Computed values

formula, space group, method, result
antifluorite rubidium telluride, -, rev-vdW-DF2, volume of the unit cell 619.0 Å³; number of atoms in the cell 12
VMnIn2, F-43m, MACE-MPA-0 (machine-learned potential), volume of the unit cell 286.4 Å³; number of atoms in the cell 16
CdHgBe2Te4, P3m1, DFT (PBE), volume of the unit cell 232.8 Å³; number of atoms in the cell 8; volume per atom 29.10 Å³
Ba(ClO3)2, Fdd2, HSE06 hybrid DFT, volume of the unit cell 1248 Å³; number of atoms in the cell 72